DFT results

trigonal V3S4Se2 (space group P3m1)
functional: HSE06+D3(BJ)
unit-cell volume: 158.6 Å³
number of atoms in the cell: 9

B1 TiC
functional: DFT-PBEsol
unit cell volume: 79.13 Å³
number of formula units Z: 4
volume per atom: 9.892 Å³

Nb2AlC MAX phase
functional: vdW-DF2
unit-cell volume: 122.9 Å³
number of formula units Z: 2

rhombohedral ZnIn2SiO6 (space group R-3)
functional: DFT-PBEsol
volume of the unit cell (hexagonal axes, 30 atoms): 311.5 Å³
volume per atom: 10.38 Å³

monoclinic AlPO4 (space group P2_1)
functional: DFT-r2SCAN
cell volume (12 atoms): 184.2 Å³
volume per atom: 15.35 Å³

rhombohedral Ga5N2PAs2 (space group R3m)
functional: PET-OMat-S (machine-learned potential)
volume of the conventional unit cell (hexagonal axes, Z = 3): 542.7 Å³

rhombohedral MoMn (space group R-3m)
functional: DFT-r2SCAN
unit cell volume (hexagonal axes, Z = 39): 1095 Å³

ZrAuInGa (space group Pmmm)
functional: DFT-r2SCAN
conventional cell volume: 76.32 Å³
number of atoms in the cell: 4
volume per atom: 19.08 Å³

orthorhombic Eu3In2P4 (space group Pnnm)
functional: DFT-PBE
unit cell volume (Z = 2): 451.8 Å³

CuGaSeS (space group I212121)
functional: DFT-r2SCAN
unit cell volume: 322.2 Å³
number of formula units Z: 4

tetragonal EuPd4Si4 (space group I4/m)
functional: PBE+U
cell volume V: 330.7 Å³
number of atoms in the cell: 18

rhombohedral LiCoSe2 (space group R-3m)
functional: OFR2
volume of the unit cell (hexagonal axes): 196.8 Å³
number of formula units Z: 3

monoclinic Mg3ZnSi4N8 (space group C2)
functional: DFT-r2SCAN
cell volume: 334.8 Å³
number of formula units Z: 2

tetragonal AgMg2AlTe4 (space group I-42m)
functional: HSEsol
volume of the unit cell: 502.7 Å³
number of formula units Z: 2

wurtzstannite Cu2CdGeS4
functional: vdW-DF3-opt2
volume of the conventional unit cell: 318.4 Å³
number of formula units Z: 2

monoclinic TiAu4Ag (space group C2/m)
functional: SevenNet-0 (machine-learned potential)
volume of the conventional unit cell (12 atoms): 212.6 Å³
volume per atom: 17.72 Å³

cubic Mg3ZnO4 (space group Pm-3m)
functional: revPBE+D3(BJ)
unit-cell volume: 76.47 Å³
number of formula units Z: 1

monoclinic Sr2PdTl3 (space group Cm)
functional: DFT-r2SCAN
unit cell volume (Z = 2): 343.1 Å³
volume per atom: 28.59 Å³

SrAuBiSe3 (space group P21/m)
functional: PET-OMat-S (machine-learned potential)
cell volume V: 326.0 Å³
number of formula units Z: 2
volume per atom: 27.16 Å³

TiTa2W (space group P4/mmm)
functional: MS1
unit cell volume (4 atoms): 67.85 Å³

hexagonal CaMgPH (space group P6_3mc)
functional: MACE-MPA-0 (machine-learned potential)
unit-cell volume (8 atoms): 148.4 Å³
volume per atom: 18.55 Å³

orthorhombic KHg2InSe4 (space group I222)
functional: DFT-HSE06
conventional cell volume: 519.3 Å³
number of atoms in the cell: 16
volume per atom: 32.45 Å³

cubic Co2CrSi (space group Fm-3m)
functional: DFT-PBE
volume of the unit cell: 178.6 Å³
number of formula units Z: 4

rhombohedral Au5In (space group R32)
functional: PET-MAD-S 1.6 (machine-learned potential)
unit cell volume (hexagonal axes): 331.5 Å³
number of formula units Z: 3

monoclinic MgH4O2Br2 (space group C2/m)
functional: DFT-PBEsol
unit cell volume: 279.9 Å³
number of formula units Z: 2

monoclinic ZnCdP4 (space group Pc)
functional: BEEF-vdW
volume of the conventional unit cell: 266.8 Å³
number of formula units Z: 2

monoclinic Ni3Fe (space group C2/m)
functional: revPBE
cell volume: 91.07 Å³
number of formula units Z: 2
volume per atom: 11.38 Å³

rhombohedral Lu2Rh3Ge (space group R-3m)
functional: MACE-MPA-0 (machine-learned potential)
cell volume V (hexagonal axes): 314.1 Å³
number of atoms in the cell: 18
volume per atom: 17.45 Å³

rhombohedral Zn5Se3Te2 (space group R3m)
functional: PET-OMat-S+D3(BJ) (machine-learned potential)
unit cell volume (hexagonal axes): 745.3 Å³
number of formula units Z: 3

orthorhombic CsNbB2O6 (space group Pmn2_1)
functional: DFT-r2SCAN
cell volume V (20 atoms): 295.8 Å³
volume per atom: 14.79 Å³

BGO (Bi4Ge3O12)
functional: optB88-vdW
volume of the conventional unit cell (76 atoms): 1184 Å³

orthorhombic VNiSi (space group Pnma)
functional: DFT-r2SCAN
volume of the conventional unit cell (12 atoms): 143.5 Å³